ScAlN2 (P3m1), +1% biaxial strain in the (11-20) plane / HSE06+BSE / EB of the lowest-lying direct exciton: 0.318 eV / energy of the first bright exciton: 4.039 eV / refractive index at 589 nm including excitonic effects: 2.534